Formula  Symmetry  System  Functional  κ$_{ph}$ [W/m·K]  Phonon thermal conductivity of the isotopically pure crystal [W/m·K]  κ$_L$ at 100 nm grain size [W/m·K]  Thermal diffusivity α (lattice only) [mm²/s]  Volumetric specific heat at constant volume [MJ/(m³ K)]  Heat-capacity-weighted anharmonic linewidth (% of frequency)
IrRuF$_6$  P312  T/K = 600  r2SCAN  4.5  4.5  3.5  1.4  3.30  5.5
BaSc$_2$P$_4$O$_{14}$  P$\bar{1}$  T/K = 300  r2SCAN  2.4  2.4  2.0  1.3  1.86  2.0
LaI$_3$  Cmcm  T/K = 600  r2SCAN+rVV10  0.71  0.71  0.62  0.67  1.06  5.3
In$_2$Sc$_4$O$_9$  P$\bar{3}$c1  T/K = 600  r2SCAN  4.7  4.7  3.4  1.5  3.21  3.8